Rh₂TiIn [P4/mmm] | r2SCAN meta-GGA | Drude plasma frequency: 4.07 eV | √⟨v_F²⟩: 4.15 ×10⁵ m/s | λ × ρ_0: 13.9 ×10⁻¹⁶ Ω m² | plasma frequency along the direction where it is lowest: 2.73 eV | largest principal plasma frequency: 5.91 eV | electrical resistivity times electron mean free path (ρ·λ) for transport along the best axis: 7.41 ×10⁻¹⁶ Ω m²
Sc₆TeO₁₂ [R3̄] | r2SCAN meta-GGA | C11: 279 GPa | C12: 137 GPa | C13: 115 GPa | C33: 312 GPa | C44: 103 GPa | C14: -19.0 GPa
Pb4Zr3TiO12 [P1] | r2SCAN meta-GGA (remark: signs depend on the cell's orientation) | piezoelectric modulus e31: -2.94 C m⁻² | piezoelectric modulus e32: 1.60 C m⁻² | piezoelectric modulus e33: -3.23 C m⁻² | piezoelectric modulus e34: 4.99 C m⁻² | piezoelectric modulus e35: -0.09 C m⁻² | piezoelectric modulus e36: 0.27 C m⁻²
Be₂InPN₄ [I4̄2m] | r2SCAN+rVV10 | atomic volume: 9 Å3/atom
NiRu₃As₄ [Pm] | r2SCAN meta-GGA | C44: 79.4 GPa | C55: 85.8 GPa | C66: 90.0 GPa | C15: -3.0 GPa | C25: -10.0 GPa | C35: 3.0 GPa
Ac₃Ga₂CrO₉ [P3̄m1] | r2SCAN+U | ΔH_f: -3.1 eV per atom
C2H4NaO6P [P2/c] | r2SCAN+rVV10 | electron affinity E_EA of the free-standing monolayer: 0.96 eV | layer thickness d (between outermost atomic centres): 7.83 Å | layer strain upon isolation from the bulk: 0.0 % | d_interlayer (bulk): 7.17 Å | shortest interlayer contact: 1.54 Å
MgZnIn4Si2N8 [Amm2] | SevenNet-l3i5 (machine-learned potential) | atomic volume: 13 Å3/atom